Simulation summary

## CoCr2O7 [R-3c]
r2SCAN+U results
remark: the magnetic order is undecided
magnetic moment per formula unit: 0.00 μB